Simulation summary

compound & space group & system & method & remark & formation energy with Fermi level in mid gap [eV] \\
\hline
Mo2O4(P2O7) & Pnma & Ta at the Mo position (Ta_{Mo}), site 4c at 0.25 0.25 0.48, in the growth that favours it most & r2SCAN with HSE06 band edges & further charges may be stable & 2.70 \\
ordered CdTe0.25Se0.5S0.25 & I-42m & F at the S position (F_{S}), in the growth that favours it most & r2SCAN+rVV10 with HSE06 band edges & further charges may be stable & 0.63 \\